Formula; Symmetry; Case; Theory; Remark; Result
ordered In0.25Ga1.75O3; P-1; (110)-oriented surface, terminated by 3 O, with InGa3O5 beneath, from the bulk band edges; r2SCAN; -; surface ionization energy 7.06 eV
Sr2Ag4Zn3Sn; P-4m2; -; r2SCAN; -; bulk modulus B 59 GPa
MnGeF4; R-3m; -; rVV10; -; total magnetic moment per atom 0.83 Bohr magnetons per atom
hexagonal lanthana; -; zirconium–germanium defect pair (Zr_La–Ge_La); PBE0; "Ge_La–Zr_La(0) has rearranged away from the named sites; the host may rearrange around Ge_La–Zr_La(0)"; pairing energy ((Ge_La–Zr_La) (q = 0) formed from Ge_La (q = -1) + Zr_La (q = +1), isolated defects minus complex) 0.54 eV
C24H40O6; P-1; -; r2SCAN+rVV10; -; "⟨q_Bader⟩(C) 0.22 e; ⟨q_Bader⟩(H) 0.05 e; ⟨q_Bader⟩(O) -1.19 e"
CdC2O4; P21/c; electrons; HSE06 + spin-orbit coupling; -; "Seebeck coefficient S at T = 600 K and doping concentration 1e+18 cm⁻³ -816 μV/K; Seebeck coefficient S at T = 600 K and doping concentration 1e+19 cm⁻³ -617 μV/K; Seebeck coefficient S at T = 600 K and doping concentration 1e+20 cm⁻³ -419 μV/K; Seebeck coefficient S at T = 600 K and doping concentration 1e+21 cm⁻³ -224 μV/K"
InAl2GaBAs5; Cm; (001)-plane biaxial strain: +3%; r2SCAN; without LO-TO splitting; highest-frequency Γ mode without LO–TO splitting 573 cm⁻¹
Ba2MgIrO6; P63mc; -; r2SCAN; -; energy lowering from the most stable collinear to a spiral spin structure 0.7 meV per magnetic atom